cadmium germanium phosphide chalcopyrite / GW (G0W0@r2SCAN) / calculated least direct gap 1.65 eV / quasiparticle weight at valence top 0.76 / quasiparticle weight at conduction bottom 0.78 / calculated band gap with spin-orbit coupling 1.64 eV / calculated least direct gap with spin-orbit coupling 1.64 eV [experiment: band gap = 1.72 eV (chalcopyrite), band gap = 1.8 eV (0 K)]
AgGeF$_3$ in P2$_1$/c, #14 / DFT-r2SCAN / calculated least direct gap 4.12 eV
K$_2$CdCl$_3$F in Immm, #71 / r2SCAN+rVV10 / calculated least direct gap 4.55 eV
BiCrO$_4$Cl in C2/m, #12 / DFT-HSE06 / calculated least direct gap 3.35 eV / calculated band gap with spin-orbit coupling 2.99 eV / calculated least direct gap with spin-orbit coupling 3.19 eV